Simulation summary

DFT-r2SCAN predicts that Ba₂Zn(BO₃)₂ (space group C2/m, No. 12) (remark: without LO-TO splitting) has a highest zone-center phonon frequency of 1220 cm-1.

HLE17 gives CoNi2CuAl4 (space group P4mm) a density of states within about 0.4 eV of the Fermi level of 0.292 states/eV per atom, a spin polarisation near the Fermi level of 4.11 % and a largest spin moment on one atom of 0.754 μB.

DFT-HSE06 predicts that KNd(CO3)2 (space group Pmn21) (remark: 4f levels left out) has a computed least direct gap of 6.47 eV.

DFT-HSE06 gives Sr2HfPbO6 (space group P21/c) a computed band gap of 4.00 eV.